Calculated properties

## orthorhombic TlCdHfF7 [Cmcm]
r2SCAN results
mean atomic volume: 16.0 Å3/atom

## Cu2Ga2Te3Se [C2]
HSE06+SOC results
intrinsic carrier density at 600 K: 1.3e+14 cm^-3
intrinsic carrier density at 900 K: 1.7e+16 cm^-3

## tetragonal RbAlF4 [P4/mmm], negative charge carriers (e⁻)
HSE06+SOC results
Seebeck coefficient α for a doping density of 1e+18/cm³ at 600 K: -494 uV/K
Seebeck coefficient α for a doping density of 1e+19/cm³ at 600 K: -299 uV/K
Seebeck coefficient α for a doping density of 1e+20/cm³ at 600 K: -124 uV/K

## (110)-oriented L12 Ni3Ge surface [Pm-3m], top layer half a layer of NiGe, then 2 Ni
r2SCAN results
work function φ: 4.69 eV

## orthorhombic TaNiSi [Pnma]
r2SCAN results
density: 11.19 g/cm3
energy relative to competing phases: -48 meV atom⁻¹
E_coh per atom: 6.47 eV atom⁻¹
DOS(E_F): 0.53 per eV per atom

## monoclinic Sc8Ni2Rh [C2/m]
r2SCAN with the coupling to phonons results
γ (r2SCAN): 28.80 mJ/(mol K²)

## In0.625Mo0.375N [P63mc], random alloy
r2SCAN results
remark: The cell didn't keep the structure that is given, since its atoms moved up to 1.7 Å from their sites and it was strained by 5%, so its values are those of a distorted form
mean absolute spin magnetic moment within Mo atomic spheres: 0.17 Bohr magnetons

## BaSrAu2Ga2 [P-3m1]
r2SCAN results
magnitude of e²qQ/h at the Sr site: 15.7 MHz
highest ν_NQR(Sr): 2.61 MHz
Ga-site V_zz: 10.6 ×10²¹ V/m²
asymmetry parameter of the electric field gradient at Ga: 0.00
magnitude of e²qQ/h at the Ga site: 43.9 MHz
highest ν_NQR(Ga): 21.9 MHz

## rhombohedral MgTi3O4 [R3]
r2SCAN+U results
remark: the magnetic order is undecided
net magnetization: 0.01 Bohr magnetons per atom

## orthorhombic CsCeHgTe3 [Cmcm]
r2SCAN+rVV10 results
ΔE_hull: 0.0 meV atom⁻¹
E_coh per atom: 3.44 eV atom⁻¹
density: 6.18 g/cm3
formation energy with SOC: -1.219 eV atom⁻¹

## Ba3SrO4 [Pm-3m]
r2SCAN results
Ba 5p PDOS per atom integrated over occupied states: 5.9
occupied Ba 5p band center relative to the valence band maximum: -10.91 eV
O 2p PDOS per atom integrated over occupied states: 5.4
occupied O 2p band center relative to the valence band maximum: -1.08 eV

## Y3Ga5O4 [C2]
r2SCAN+D3(BJ)-ATM results
ΔH_f: -1.71 eV atom⁻¹